First-principles data

compound, space group, functional, remark, result
MnFe3N, R-3m, rSCAN, another spin order may be lower, total magnetic moment 11.28 μB/formula unit
Zr6TaAlC8, Fm-3m, r²SCAN, -, net magnetisation 0.00 μB per formula unit
Nb2Ru3SnGe, R3m, r²SCAN, -, net magnetic moment 0.00 μB/formula unit
zinc rhodium oxide (ZnRh2O4), Fd-3m, r²SCAN, -, magnetic moment 0.00 μB per formula unit